First-principles data

| formula | space group | functional | result |
|---|---|---|---|
| trirutile CoTa2O6 | - | r2SCAN+U | total spin moment per formula unit 0.00 μB |
| Li2SiAs2 | P212121, No. 19 | r²SCAN | magnetic moment 0.00 μB per formula unit |
| Ca2As | R-3m, No. 166 | optB86b-vdW | magnetic moment per formula unit 0.00 μB |
| SrAl2SiO3N2 | P212121, No. 19 | r2SCANh | magnetic moment 0.00 μB/formula unit |